NaLiScMnSe4 in P2/m | PBEsol+SOC (remark: doubtful: it includes the strain energy of another functional's geometry) | energy of mixing from Li2ScMnSe4 and Na2ScMnSe4 in the P2/m structure 22.36 meV/atom